DFT results

Rb2TiF6 (P63mc)
functional: r²SCAN
ΔH_f: -3.53 eV/atom

IrMnP8 (C2/c)
functional: GGA-PBEsol
ΔH_f: -0.47 eV/atom

Y2La4C3Se3 (C2/m)
functional: vdW-DF3-opt1
remark: doubtful: it includes the strain energy of another functional's geometry
ΔH_f: -1.12 eV/atom

ZnAl2Te2Se2 (C2)
functional: r²SCAN+rVV10
ΔH_f: -0.74 eV/atom

HgAg2GeSe2Te2 (P1)
functional: HSE06
remark: doubtful: it includes the strain energy of another functional's geometry
ΔH_f: -0.19 eV/atom

Mg3PdGa3Sn2 (P-62m)
functional: AM05
remark: doubtful: it includes the strain energy of another functional's geometry
ΔH_f: -0.26 eV/atom

chalcopyrite AlCuSe2 (I-42d)
functional: r²SCAN
ΔH_f: -0.76 eV/atom

Ta2Ca4O9 (P2_1/c)
functional: r²SCAN
ΔH_f: -3.34 eV/atom